Simulation summary

ordered Ge0.5Si3.5C (space group Imm2) (under 6 GPa pressure) was studied in hybrid DFT (HSE06), where its density of states within about 0.2 eV of the Fermi level equals 0.176 states/eV per atom.
Within DFT (r2SCAN), the MgScPt(10-10) surface (space group P-62m) (18.4 Å slab) is found to have a density of states within about 0.2 eV of the Fermi level of 0.703 states/eV per atom.
Within DFT (r2SCAN), AlMnNi2C (space group P4/mmm) is found to have a density of states within about 0.2 eV of the Fermi level of 0.524 states/eV per atom, a spin polarisation near the Fermi level of -5.81 % and a largest spin moment on one atom of 2.633 μB.
the Cu3Au-type PtNi3(1 1 1) surface (4.2 Å slab) was studied in hybrid DFT (HSE06), where its density of states within about 0.2 eV of the Fermi level equals 0.385 states/eV per atom, its spin polarisation near the Fermi level equals -32.78 % and its largest spin moment on one atom equals 1.279 μB.
Within hybrid DFT (HSE06), the V4AgS8(0 0 1) surface (space group I-4m2) (9.6 Å slab) is found to have a density of states within about 0.2 eV of the Fermi level of 0.077 states/eV per atom, a spin polarisation near the Fermi level of -6.17 % and a largest spin moment on one atom of 1.686 μB.
YCu3Zn2 (space group Cmmm) was studied in SCAN, where its density of states within about 0.2 eV of the Fermi level equals 0.524 states/eV per atom.
Within hybrid DFT (HSE06), Ni5SbTe2 (space group I4/mmm) is found to have a density of states within about 0.2 eV of the Fermi level of 0.401 states/eV per atom.
Within DFT (r2SCAN), Zr2Cu2Ag2InAl (space group P-4m2) (with the lattice vectors of Zr2Pd2Ag2InAl) is found to have a density of states within about 0.2 eV of the Fermi level of 0.346 states/eV per atom.
Within rVV10, a 2D sheet of CoSe (bilayer, one layer rotated by 180°, Se directly above Se) is found to have a density of states within about 0.2 eV of the Fermi level of 1.102 states/eV per atom and a binding energy of the two layers of 0.384 J/m².
ScRhPt2 (space group P4/mmm) (uniaxially strained by +2% along [100], zero transverse strain) was studied in optB88-vdW, where its density of states within about 0.2 eV of the Fermi level equals 0.933 states/eV per atom, its mean Fermi velocity equals 3.893 10⁵ m/s, its energy relative to the unstrained cell equals 5.750 meV/atom and its uniaxial stress, positive in tension equals 5.613 GPa.
InGa4As3Sb2 (space group R3m) was studied in DFT (r2SCAN), where its density of states within about 0.2 eV of the Fermi level equals 0.021 states/eV per atom.
Within DFT (r2SCAN), TiBiO3 (space group Pm-3m) is found to have a density of states within about 0.2 eV of the Fermi level of 0.473 states/eV per atom.
Within hybrid DFT (HSE06), WOF3 (space group Cmcm) ((100)-plane biaxial strain: +1.6%) is found to have a density of states within about 0.2 eV of the Fermi level of 0.438 states/eV per atom.
SrPd2CdAl (space group I-4m2) (with the lattice vectors of SrPd2GaAl) was studied in DFT (PBEsol), where its density of states within about 0.2 eV of the Fermi level equals 0.433 states/eV per atom, its shear modulus (Hill average) equals 21.33 GPa, its Young's modulus (Hill average) equals 59.94 GPa, its elastic constant C11 equals 125.3 GPa, its elastic constant C12 equals 77.86 GPa and its elastic constant C13 equals 108.2 GPa.
Within r²SCAN+rVV10, RuCrCoGa (space group F-43m) is found to have a density of states within about 0.2 eV of the Fermi level of 0.263 states/eV per atom, a mean Fermi velocity of 2.358 10⁵ m/s, a spin polarisation near the Fermi level of 46.39 % and a largest spin moment on one atom of 1.905 μB.
IrCuAl2 (space group Cmme) (-1.6% [010] uniaxial strain) was studied in HSEsol, where its density of states within about 0.2 eV of the Fermi level equals 0.053 states/eV per atom, its energy relative to the unstrained cell equals 3.540 meV/atom and its uniaxial stress, positive in tension equals -5.408 GPa.
Within DFT (r2SCAN), VCrNi8 (space group P4/m) (remark: doubtful: the average over energy may be far from the value at the Fermi level itself, and can even change the other way) is found to have a density of states within about 0.2 eV of the Fermi level of 1.215 states/eV per atom.
Within DFT (LDA), BiSbAs2 (space group R3m) is found to have a density of states within about 0.2 eV of the Fermi level of 0.194 states/eV per atom, a shear modulus (Hill average) of 16.80 GPa, a Young's modulus (Hill average) of 43.90 GPa, an elastic constant C11 of 86.75 GPa, an elastic constant C12 of 32.72 GPa and an elastic constant C13 of 18.35 GPa.
HfCr2TiN2 (space group Pm) ([100]–[010] shear strain: +1.5%) was studied in DFT (PBEsol), where its density of states within about 0.2 eV of the Fermi level equals 0.686 states/eV per atom, its spin polarisation near the Fermi level equals -10.67 %, its largest spin moment on one atom equals 0.643 μB, its energy relative to the unstrained cell equals 1.012 meV/atom and its shear stress equals 1.929 GPa.
Hf3Fe2Ni (space group P4/mmm) (uniaxially strained by +3% along [100], zero transverse strain) was studied in OFR2, where its density of states within about 0.2 eV of the Fermi level equals 0.840 states/eV per atom and its uniaxial stress, positive in tension equals 8.636 GPa.
The (11-20) surface of Ba6Pd2Zn (space group P-31m) (15.7 Å film) was studied in DFT (PBEsol), where its density of states within about 0.2 eV of the Fermi level equals 0.696 states/eV per atom.
TiWP2 (space group P-3m1) was studied in DFT (r2SCAN), where its density of states within about 0.2 eV of the Fermi level equals 0.416 states/eV per atom and its mean Fermi velocity equals 3.363 10⁵ m/s.
LaZnSi (space group P-6m2) was studied in r²SCAN-L, where its density of states within about 0.2 eV of the Fermi level equals 0.719 states/eV per atom and its mean Fermi velocity equals 3.166 10⁵ m/s.
Within hybrid DFT (HSE06), ZrTi2MoZn2 (space group Cmmm) is found to have a density of states within about 0.2 eV of the Fermi level of 0.680 states/eV per atom.
the WC-type RuB(11-20) surface (5.7 Å slab) was studied in DFT (PBEsol), where its density of states within about 0.2 eV of the Fermi level equals 0.634 states/eV per atom.
SnSb3 (space group R-3m) (-1% [11-20] uniaxial strain) was studied in DFT (LDA), where its density of states within about 0.2 eV of the Fermi level equals 0.313 states/eV per atom.
Within r²SCAN+rVV10, the (010) surface of Ba2AgCu (space group P21/m) (4.6 Å film) (remark: doubtful) is found to have a density of states within about 0.2 eV of the Fermi level of 0.453 states/eV per atom.
Within DFT (r2SCAN), RuCo3 (space group P4/mmm) (with the lattice vectors of FeCo3) is found to have a density of states within about 0.2 eV of the Fermi level of 0.917 states/eV per atom, a spin polarisation near the Fermi level of -42.86 % and a largest spin moment on one atom of 2.128 μB.
Mn4VFeSi2N2 (space group I422) was studied in DFT (r2SCAN), where its density of states within about 0.2 eV of the Fermi level equals 0.555 states/eV per atom, its spin polarisation near the Fermi level equals -7.72 % and its largest spin moment on one atom equals 2.117 μB.
Within DFT (PBEsol), CrCo4Rh2Pd (space group P-4m2) (with the lattice vectors of CrIr4Rh2Pd) (remark: doubtful) is found to have a density of states within about 0.2 eV of the Fermi level of 1.376 states/eV per atom, a spin polarisation near the Fermi level of -62.66 % and a largest spin moment on one atom of 2.385 μB.
Within SOGGA11, Mg7Sn (space group Fm-3m) (+3% biaxial strain in (001), no Poisson relaxation) is found to have a density of states within about 0.2 eV of the Fermi level of 0.434 states/eV per atom, an energy relative to the unstrained cell of 9.748 meV/atom and a mean in-plane stress, positive in tension of 2.029 GPa.
Within hybrid DFT (HSE06), full-Heusler MnCo2Ge (under 2.5 GPa pressure) is found to have a density of states within about 0.2 eV of the Fermi level of 0.396 states/eV per atom, a spin polarisation near the Fermi level of -15.25 % and a largest spin moment on one atom of 3.612 μB. Experimentally, MnCo2Ge (Fm-3m) at ambient pressure has an ordered moment of 3.61 μB (for Mn, spin moment, neutron scattering).